DFT results

[r²SCAN] Al1 Li2 Pd3 in P-3m1: unit-cell volume (6 atoms) = 79.20 Å³
[PBE+D3(BJ)] Ag2 Ga2 Se3 Te1 in P3m1: volume of the conventional unit cell = 218.2 Å³, number of formula units Z = 1
[PBEsol] H2 K1 O3 P1 Te1 in Cm: volume of the conventional unit cell (Z = 2) = 260.2 Å³, volume per atom = 16.26 Å³
[revPBE] Mg4 S2 Se1 Te1 in Cm: volume of the unit cell (16 atoms) = 444.6 Å³, volume per atom = 27.79 Å³
[LDA] Ba1 F1 In1 Si1 in P4/nmm: volume of the unit cell (8 atoms) = 179.0 Å³
[r²SCAN] Bi1 Ni2 Pb1 Y2 in P-4m2: cell volume V (Z = 1) = 135.0 Å³, volume per atom = 22.50 Å³
[PBE+D3] In3 Lu5 in P63/mcm: unit cell volume = 419.7 Å³, number of formula units Z = 2, volume per atom = 26.23 Å³
[LDA] Ga1 In2 Te4 in P3m1: volume of the conventional unit cell = 224.1 Å³, number of atoms in the cell = 7, volume per atom = 32.02 Å³
[EAM (force field)] hcp Zr: unit cell volume (2 atoms) = 46.37 Å³, volume per atom = 23.19 Å³
[PET-OMat-S (machine-learned potential)] C2 Si1 Ti1 in P63mc: volume of the conventional unit cell = 95.42 Å³, number of atoms in the cell = 8
[r²SCAN] Br1 Cl1 H1 Li1 in Pmn21: cell volume (8 atoms) = 153.6 Å³, volume per atom = 19.20 Å³
[PBEsol] Hf3 Rh4 Si4 Ti1 in Cc: cell volume V = 724.9 Å³, number of atoms in the cell = 48
[MS1] Cu3 Pt1 in Pmmm: unit cell volume (Z = 1) = 48.89 Å³
[PBE] Br1 In1 O1 in Fddd: volume of the unit cell (Z = 16) = 906.5 Å³, volume per atom = 18.89 Å³
[r2SCAN+rVV10] F6 Na2 Os1 in P-31m: unit cell volume = 116.9 Å³, number of formula units Z = 1
[PBE+D3(BJ)] AlPSe4 in I222: volume of the conventional unit cell = 320.3 Å³, number of formula units Z = 2, volume per atom = 26.70 Å³
[r²SCAN] Au2 In1 Na3 O4 in I222: unit cell volume = 339.0 Å³, number of formula units Z = 2
[PBE] ordered Hf0.5Zr0.5O2 in I41/a: volume of the conventional unit cell = 274.5 Å³, number of atoms in the cell = 24
[PBE+U] Ca1 O6 Sr2 W1 in P21/c: conventional cell volume (20 atoms) = 284.4 Å³
[r²SCAN] Sc3IrPd2Sn3 in P-62m: unit-cell volume = 173.9 Å³, number of atoms in the cell = 9, volume per atom = 19.32 Å³
[r²SCAN] Bi1 Ge1 Ta6 in P4/nmm: unit cell volume (Z = 2) = 309.8 Å³
[r²SCAN] O3 Sr1 Zn2 in Immm: unit cell volume = 147.6 Å³, number of atoms in the cell = 12
[r²SCAN] Ga2 Ge1 N4 Sr1 in P6122: unit cell volume (48 atoms) = 622.6 Å³
[r²SCAN] orthorhombic NiGe in Pnma: unit cell volume (Z = 4) = 106.3 Å³